r²SCAN+rVV10 run on rhombohedral Ba3CeInS6 (space group #167) finished: avg. Bader vol. (Ba) = 26.4 Å3, avg. Bader vol. (Ce) = 21.3 Å3, avg. Bader vol. (In) = 14.7 Å3, avg. Bader vol. (S) = 30.6 Å3
r²SCAN+rVV10 run on cubic Au3NbTe4 (space group #215) finished: square root of the per-axis mean-square displacement (MSD) of Au at 298 K = 0.140 Å, square root of the per-axis mean-square displacement (MSD) of Nb at 298 K = 0.093 Å, square root of the per-axis mean-square displacement (MSD) of Te at 298 K = 0.118 Å
HSE06 + SOC run on Y2CrO6 (space group C2/c), holes finished: thermoelectric power at 600 K and a carrier density of 1e+18 cm⁻³ = 824 uV/K, thermoelectric power at 600 K and a carrier density of 1e+19 cm⁻³ = 626 uV/K, thermoelectric power at 600 K and a carrier density of 1e+20 cm⁻³ = 428 uV/K, thermoelectric power at 600 K and a carrier density of 1e+21 cm⁻³ = 230 uV/K
r²SCAN+rVV10 run on trigonal Cl8FrTl3 (space group #164) finished: EFG tensor eigenvalue Vzz for Fr = -21.0 ×10²¹ V/m², Fr quadrupolar asymmetry parameter ηQ = 0.00
r²SCAN+rVV10 run on cubic Cs2I6NaRh (space group #225) finished: mean atomic volume = 38.7 Å³ per atom
r2SCAN run on triclinic Ga2MnS3Se (space group #1) finished: magnetization M = 0.00 μ_B/atom
r²SCAN+rVV10 with HSE06 band edges run on 3R-molybdenum(IV) selenide, Br substitutional on Se, 3a position with (x, y, z) = (0, 0, 0.42) finished: number of unpaired spins in charge state +1 = 0.00, number of unpaired spins in charge state 0 = 1
r2SCAN run on TiAgAu (space group P4/nmm) finished: imaginary dielectric function ε2 (interband only) at 0.5 eV = 46, imaginary dielectric function ε2 (interband only) at 0.75 eV = 38, imaginary dielectric function ε2 (interband only) at 1 eV = 37, imaginary dielectric function ε2 (interband only) at 1.25 eV = 32, imaginary dielectric function ε2 (interband only) at 1.5 eV = 37, imaginary dielectric function ε2 (interband only) at 2 eV = 21
r2SCAN run on hexagonal LaRuY (space group #189) finished: EFG tensor eigenvalue Vzz for La = -5.83 ×10²¹ V/m², La quadrupolar asymmetry parameter ηQ = 0.93, La quadrupolar coupling constant CQ (absolute value) = 29.0 MHz, highest-frequency La NQR line = 5.65 MHz, EFG tensor eigenvalue Vzz for Y = -2.05 ×10²¹ V/m², Y quadrupolar asymmetry parameter ηQ = 0.67
PBEsol run on cubic AuMoZr2 (space group #225) finished: lowest zone-centre optic mode frequency (negative when imaginary) = 125.6 cm-1
r2SCAN run on tetragonal double perovskite GaO6SbSr2 finished: magnetization M = 0.00 μ_B/atom
r2SCAN run on monoclinic Cr2TiV6 (space group #12) finished: avg. Bader vol. (Ti) = 11.2 Å3, avg. Bader vol. (V) = 13.1 Å3, avg. Bader vol. (Cr) = 15.2 Å3
HSE06 + SOC run on monoclinic LiNb3O8 (lithium triniobate) (space group #15), valence-band holes finished: thermoelectric power at 300 K and a carrier density of 1e+18 cm⁻³ = 641 uV/K, thermoelectric power at 300 K and a carrier density of 1e+19 cm⁻³ = 443 uV/K, thermoelectric power at 300 K and a carrier density of 1e+20 cm⁻³ = 252 uV/K, thermoelectric power at 300 K and a carrier density of 1e+21 cm⁻³ = 109 uV/K
r2SCAN run on cubic CrNiTi2 (space group #225) finished: mean atomic volume = 13.4 Å³ per atom
r2SCAN run on tetragonal H6K2LiN3 (space group #84) finished: EFG tensor eigenvalue Vzz for Li = 0.13 ×10²¹ V/m², Li quadrupolar asymmetry parameter ηQ = 0.84, Li quadrupolar coupling constant CQ (absolute value) = 0.126 MHz, highest-frequency Li NQR line = 0.070 MHz
r2SCAN run on Zr3Rh2Si3 (space group Cmcm) finished: interband ε2 averaged over 800–2500 nm = 25
r²SCAN+U+rVV10 run on triclinic C10H16CoO10 (space group #2) finished: electron DOS effective mass = 12 mₑ, CB effective density of states at 300 K = 1.1e+21 cm⁻³, splitting between the lowest CB and the next like-spin CB = 0.11 eV, separation between the spin-up and spin-down conduction band minima = 0.17 eV, hole eff. mass = 6.6 mₑ, density-of-states mass md* for holes = 6.4 mₑ
r2SCAN run on ZrTi2Ir2In3 (space group Amm2) finished: D(EF) = 0.26 per eV per atom
PET-OMAD-S (machine-learned potential) run on CdSnPAs (space group R3m) finished: B0 = 53 GPa
HSE06 run on hexagonal LaRh2Zn3 (space group #191), +1% uniaxial deformation along [1-100] finished: lowest zone-centre optic mode frequency (negative when imaginary) = 86.62 cm-1
r2SCAN run on orthorhombic Ca3Ga3Zn2 (space group #63) finished: bare Drude plasma energy = 3.68 eV, minimum principal-axis bare plasma energy ħω_p,min = 2.94 eV, energy of the lowest plasmon mode = 12.61 eV, −Re(ε)/Im(ε) at a wavelength of 633 nm = 0.36, solar absorptance of an opaque sample = 40 %, visible transmittance T_vis at a film thickness of 10 nm = 26 %
r²SCAN+rVV10 with HSE06 band edges run on orthorhombic AgCl2Cs, Cs antisite on the Ag site, in the growth limit that most favours this defect finished: E_form at the VBM (q = +1) = 0.77 eV, E_form at the VBM (q = 0) = 1.45 eV
rVV10 run on cubic BiGdPd (space group #216) finished: shear modulus (isotropic average) = 32.3 GPa, polycrystalline Young's modulus E = 84.4 GPa, polycrystalline Poisson's ratio ν = 0.309, elastic tensor component C11 = 116 GPa, elastic tensor component C12 = 52.5 GPa, elastic tensor component C13 = 52.5 GPa [measured: Young's modulus 102 GPa (half-Heusler, polycrystal, spark plasma sintered, PEM)]
PET-OMat-S (machine-learned potential) run on Ti2TaSn (space group P42/mmc) (remark: doubtful: the cell is unstable against strain in DFT) finished: elastic tensor component C44 = 2.91 GPa, Poisson's ratio (Voigt–Reuss–Hill average) = 0.426
r2SCAN run on Ba3Tl–a-HfO2 interface (remark: a learned potential made the glass; this method failed a lab check: effective work function on HfO₂) finished: Φm,eff = 3.298 eV
r2SCAN run on tetragonal Cs3N8Si2W2(1 1 2) surface (space group #115) finished: γ_surf = 0.92 J m⁻²
r²SCAN+rVV10 run on monoclinic C7H6ClN3 (space group #14) finished: E above hull = 340 meV/atom, cohesive energy of the solid = 4.90 eV/atom, ρ_calc = 1.60 g/cm^3
r2SCAN run on orthorhombic Cu2S4TaTl (space group #40) finished: E above hull = 0.0 meV/atom, cohesive energy of the solid = 4.47 eV/atom, ρ_calc = 5.65 g/cm^3, SOC-corrected formation energy = -0.739 eV/atom
r2SCAN run on monoclinic Cd3Se3TeZn (space group #6), (010)-plane biaxial strain: -0.8% finished: lowest zone-centre optic mode frequency (negative when imaginary) = 34.36 cm-1
r2SCAN run on cubic CrGaMnNi (space group #216) finished: lightness (L*) = 73, CIELAB red-green coordinate a* = 0.00, color parameter b* = 5, chroma in the CIE L*a*b* colour space = 5
r2SCAN run on cubic K2O6PaPt (space group #225) finished: N_5d(EF) of Pt in states/(eV·Pt atom) = 1.52, N_6d(EF) of Pa in states/(eV·Pa atom) = 0.014, N_5f(EF) of Pa in states/(eV·Pa atom) = 0.12, N_2p(EF) of O in states/(eV·O atom) = 0.46
r²SCAN + SOC run on orthorhombic BaMoN2O (space group #20), n-type carriers (remark: The undoped crystal's own electrons and holes change the coefficient by 10 μV/K or more up to 10¹⁸ per cm³ at 900 K, and the second set's often at heavier doping and lower temperature too. Those values hang on the gap, and on giving electrons and holes the same relaxation time. r2SCAN usually makes a gap too narrow. HSE06 gives these bands a gap of 1.85 eV) finished: highest power factor normalised by the relaxation time at 300 K = 5.6 ×10¹⁰ W/(m K² s), highest power factor normalised by the relaxation time at 600 K = 13 ×10¹⁰ W/(m K² s), highest power factor normalised by the relaxation time at 900 K = 22 ×10¹⁰ W/(m K² s)